Computed values

Within r2SCAN+rVV10, Gd₂PoS₂ [P3̄m1, No. 164] is found to have an E_hull of 0.0 meV per atom, a cohesive energy of the solid of 5.47 eV/atom, a calculated density of 7.05 g cm⁻³ and a formation enthalpy with spin-orbit coupling of -1.993 eV/atom.

ordered VSe₀.₅S₁.₅ [C2/m, No. 12] was studied in r2SCAN+rVV10, where its elastic tensor component C46 equals -20.2 GPa.

Within r2SCAN + spin-orbit coupling, AuF [P2₁/m, No. 11] (remark: The undoped crystal's own electrons and holes change the coefficient by 10 μV/K or more up to 10²⁰ per cm³ at 300 K, up to 10²⁰ at 600 K and up to 10²⁰ at 900 K, and the second set's often at heavier doping and lower temperature too. Those values hang on the overlap, and on giving electrons and holes the same relaxation time. r2SCAN can close a real gap. HSE06 gives these bands a gap of 0.23 eV) is found to have an undoped conductivity σ divided by scattering time τ at room temperature of 11 ×10¹⁸ per Ω m s, an undoped conductivity σ divided by scattering time τ at 600 K of 17 ×10¹⁸ per Ω m s and an undoped conductivity σ divided by scattering time τ at 900 K of 23 ×10¹⁸ per Ω m s.

NbMnB [Pmma] was studied in DFT (r2SCAN), where its mean Bader atomic volume of niobium equals 12.7 Å^3, its mean Bader atomic volume of manganese equals 11.5 Å^3 and its mean Bader atomic volume of boron equals 10.2 Å^3.

Within HSE06 + spin-orbit coupling, electrons in h-BN [P63/mmc] is found to have a peak τ-scaled power factor σS²/τ at 900 K under the constraint abs(S) ≥ 100 μV K⁻¹ of 39 ×10¹⁰ W/(m K² s).

Within r2SCAN with HSE06 band edges, a V_Pr center in Pr₅Si₂O₁₇Se₃F [P1̄, No. 2] (site 2i at 0.35 0.47 0.26) (remark: further charges may be stable) is found to have a number of unpaired electrons outside 4f shells in charge state +3 of 0.00, a number of unpaired electrons outside 4f shells in charge state +1 of 0.00, a number of unpaired electrons outside 4f shells in charge state -1 of 0.00, a number of unpaired electrons outside 4f shells in charge state -2 of 1 and a number of unpaired electrons outside 4f shells in charge state -3 of 0.00.

Within DFT (r2SCAN), Ti₄N [Cmmm, No. 65] (remark: elastically unstable) is found to have an elastic tensor component C44 of 74.6 GPa, an elastic tensor component C55 of 118 GPa and an elastic tensor component C66 of -31.6 GPa.

Within r2SCAN+rVV10, GaScBa₂S₅ [Cmc2₁, No. 36] (at 300 K) is found to have an intragrain lattice thermal conductivity along a for a grain size of 100 nm of 3.6 W/(m K), a lattice thermal conductivity along the b axis within a single 100 nm grain of 0.88 W/(m K) and a c-axis κph within one 100 nm crystallite of 1.2 W/(m K).

Ca3EuCl4F4 [P4mm] was studied in DFT (r2SCAN), where its minimum Ca–F interatomic distance equals 2.35 Å, its minimum Eu–F interatomic distance equals 2.48 Å, its minimum Ca–Cl interatomic distance equals 2.97 Å and its minimum Eu–Cl interatomic distance equals 2.98 Å.

ZrNiBr₆ [P3̄1m, No. 162] was studied in r2SCAN+U+rVV10, where its Curie–Weiss temperature equals -5.2 K.

Within DFT (r2SCAN), CaNiSi3 [Cmmm] (remark: metallic, and in good metals electrons carry most of the heat) is found to have a ratio of bulk modulus to shear modulus of 1.38, a longitudinal elastic wave velocity (vl) of 7.48 km s⁻¹, a transverse sound velocity of 4.54 km s⁻¹, an average speed of sound of 5.01 km s⁻¹, a θ_Debye of 584 K and a minimum lattice contribution to the thermal conductivity of 1.4 W/(m K).

Within DFT (r2SCAN), ZrY [Cmcm, No. 63] is found to have an ε2 at 0.5 eV excluding the intraband (Drude) term of 28, an ε2 at 0.75 eV excluding the intraband (Drude) term of 25, an ε2 at 1 eV excluding the intraband (Drude) term of 29, an ε2 at 1.25 eV excluding the intraband (Drude) term of 32, an ε2 at 1.5 eV excluding the intraband (Drude) term of 30 and an ε2 at 2 eV excluding the intraband (Drude) term of 28.

La₆Sb₂AsTe₃ [C2/m, No. 12] was studied in r2SCAN+rVV10, where its N(EF) equals 0.43 per eV per atom.

CaMg2P2 [P-3m1] (-3.6% uniaxial strain along [0001], other dimensions held) was studied in DFT (r2SCAN), where its lowest optical phonon frequency at Γ (imaginary shown as negative) equals 176.8 cm^-1.

Sr2CoNbO6 [Fm-3m] was studied in WC (remark: doubtful), where its electron effective mass m* equals 0.51 m₀.

Within r2SCAN+rVV10, YEr₂Tl₃S₆ [C2/m, No. 12] is found to have a mean atomic volume of 25.4 Å^3/atom.

Within SevenNet-l3i5 (machine-learned potential), the (001) surface of GdNbO4 [I41/a] (8.3 Å film) is found to have an E_surf of 0.72 J/m2.

Within r2SCAN+rVV10, CaSr₂Se₃ [Immm, No. 71] is found to have a mean Bader atomic volume of strontium of 19.1 Å^3, a mean Bader atomic volume of calcium of 14.5 Å^3 and a mean Bader atomic volume of selenium of 40.2 Å^3.

CuGeSbTe [R3m, No. 160] was studied in DFT (r2SCAN), where its calculated density equals 5.886 g cm⁻³, its mean distance to the closest neighbouring atom equals 2.560 Å, its cell parameter a equals 4.253 Å, its c-axis lattice parameter equals 20.82 Å and its mean bond length between the Sb site and its 4 nearest neighbours equals 2.669 Å.

Within hybrid DFT (HSE06), LuKCs₂Cl₆ [Fm3̄m, No. 225] is found to have a theoretical band-gap energy of 6.67 eV.

NbZn2Al [P4/mmm] was studied in DFT (r2SCAN), where its bulk resistivity at room temperature equals 7.4 μΩ·cm.

Within DFT (r2SCAN), YIr2In7 [I4/mmm] is found to have a minimum Ir–In interatomic distance of 2.68 Å and a minimum Y–In interatomic distance of 3.23 Å.

BiCdCs₂H [P2₁/m, No. 11] was studied in r2SCAN+rVV10, where its mean Bader atomic volume of cesium equals 43.5 Å^3, its mean Bader atomic volume of cadmium equals 30.0 Å^3, its mean Bader atomic volume of bismuth equals 58.4 Å^3 and its mean Bader atomic volume of hydrogen equals 15.4 Å^3.

Within r2SCAN + spin-orbit coupling, holes in TaY₃O₇ [P1̄, No. 2] is found to have a S (300 K, doping 1e+18 cm⁻³) of 690 μV/K, a S (300 K, doping 1e+19 cm⁻³) of 492 μV/K, a S (300 K, doping 1e+20 cm⁻³) of 297 μV/K and a S (300 K, doping 1e+21 cm⁻³) of 123 μV/K.

Within TASK, ordered Mg₀.₅Hg₀.₅Te [I4̄2d, No. 122] is found to have a theoretical direct–fundamental bandgap difference (TASK) of 0.00 eV.

Within DFT (r2SCAN), Nb4C2BiAs [P-6m2] is found to have a product of resistivity and electron mean free path along the least favourable axis of 15.8 ×10⁻¹⁶ Ω m².

Within hybrid DFT (HSE06), NbInHg₂O₆ [R3̄, No. 148] is found to have a theoretical minimum direct energy gap of 2.64 eV and a theoretical energy gap including spin-orbit interaction of 2.57 eV.

Mo2Ir3Au3 [Pmmn] was studied in SOGGA11 (remark: doubtful: it includes the strain energy of another functional's geometry), where its E_form equals 0.02 eV/atom.

Within DFT (r2SCAN), CaAu4ZnIn [I-4m2] is found to have a mean atomic volume of 19.4 Å^3/atom.

NiNbRbS₃ [P2₁/m, No. 11] was studied in DFT (r2SCAN), where its 4p-projected electron count per Rb site in the occupied bands equals 6.0, its DOS-weighted average of E − EF over occupied Rb 4p states equals -12.10 eV, its 3d-projected electron count per Ni site in the occupied bands equals 8.8, its DOS-weighted average of E − EF over occupied Ni 3d states equals -2.21 eV, its 4d-projected electron count per Nb site in the occupied bands equals 4.0 and its 3p-projected electron count per S site in the occupied bands equals 4.7.

InRhMg [P4₂/mmc, No. 131] was studied in DFT (r2SCAN), where its mean Bader atomic volume of magnesium equals 7.0 Å^3, its mean Bader atomic volume of rhodium equals 27.2 Å^3 and its mean Bader atomic volume of indium equals 26.5 Å^3.

amorphous Ge34Se46Te20 was studied in r2SCAN+rVV10 (remark: a learned potential made the glass; this method failed its lab check; its conductivities tend to be low), where its Allen-Feldman thermal conductivity at 100 K equals 0.126 W/(m K), its Allen-Feldman thermal conductivity at 150 K equals 0.134 W/(m K), its Allen-Feldman thermal conductivity at 200 K equals 0.137 W/(m K), its Allen-Feldman thermal conductivity at 250 K equals 0.139 W/(m K), its Allen-Feldman thermal conductivity at 400 K equals 0.141 W/(m K) and its Allen-Feldman thermal conductivity at 500 K equals 0.142 W/(m K).